Compound, Symmetry, Method, Unit-cell volume [Å³], Number of formula units Z
orthorhombic Ta4C3Si, "Pmm2, no. 25", MS-PBEl, 103.1, 1